Simulation summary

crystal  space group  functional  result
monoclinic CaWSbO₆  C2/c, monoclinic  r2SCAN+U  nearest neighbours (W–O) 1.94 Å; nearest neighbours (Sb–O) 1.96 Å; nearest neighbours (Ca–O) 2.39 Å
trigonal Rb₃As₅O₉  P31m, trigonal  r2SCAN  nearest neighbours (As–O) 1.68 Å; nearest neighbours (Rb–O) 2.86 Å
orthorhombic CsRbCuF₄  Cmcm, orthorhombic  r2SCAN+U  nearest neighbours (Cu–F) 1.89 Å; nearest neighbours (Rb–F) 2.84 Å; nearest neighbours (Cs–F) 2.97 Å
Ta6Ru5Pd  Immm  r2SCAN  nearest neighbours (Ta–Ru) 2.70 Å; nearest neighbours (Ta–Pd) 2.79 Å
tetragonal Cu₂MoSe₄  P4̄2m, tetragonal  r2SCAN+rVV10  nearest neighbours (Mo–Se) 2.36 Å; nearest neighbours (Cu–Se) 2.40 Å
monoclinic La₅Mg₂  C2/m, monoclinic  r2SCAN  nearest neighbours (La–Mg) 3.41 Å
orthorhombic Ba₂BiTe  Cmcm, orthorhombic  r2SCAN+rVV10  nearest neighbours (Ba–Te) 3.44 Å; nearest neighbours (Bi–Bi) 3.54 Å
tetragonal LaZnGa₃  I4mm, tetragonal  r2SCAN  nearest neighbours (Zn–Ga) 2.45 Å; nearest neighbours (La–Ga) 3.30 Å
triclinic TlPuO₃(SeO₃)  P1, triclinic  r2SCAN+U  nearest neighbours (Se–O) 1.71 Å; nearest neighbours (Pu–O) 1.77 Å; nearest neighbours (Tl–O) 2.57 Å
Y4Pd3  R-3m  r2SCAN  nearest neighbours (Y–Pd) 3.00 Å
rhombohedral Nd₂Zn₁₅Ge₂  R3̄m, rhombohedral  r2SCAN  nearest neighbours (Ge–Ge) 2.51 Å; nearest neighbours (Zn–Zn) 2.56 Å; nearest neighbours (Nd–Ge) 2.99 Å
orthorhombic La₂Ag₂Au  Amm2, orthorhombic  r2SCAN  nearest neighbours (Ag–Au) 2.80 Å; nearest neighbours (Ag–Ag) 2.89 Å; nearest neighbours (La–Ag) 3.13 Å; nearest neighbours (La–Au) 3.14 Å